crystal, symmetry, system, theory, remark, result
monoclinic zirconium dioxide, -, Si substitutional on Zr neighboring a Cl substitutional on O, HSE06, Cl_O–Si_Zr(+5) can rearrange into a lower defect; Cl_O–Si_Zr(+5) may not be converged; the host may rearrange around Cl_O–Si_Zr(+5); shallow levels aren't counted, highest stable charge 5 e
gallium nitride, -, Li substitutional on Ga neighboring a F substitutional on N, HSE06, shallow levels aren't counted, highest stable charge 1 e; lowest stable charge 0 e
diamond cubic Si, Fd-3m, Sn on Si's site next to interstitial F, HSE06, shallow levels aren't counted, highest stable charge 1 e; lowest stable charge -1 e
ordered Hf0.5Zr0.5O2, Pc, "Ta substitutional on Hf, ordered alloy", HSE06, shallow levels aren't counted, highest stable charge 1 e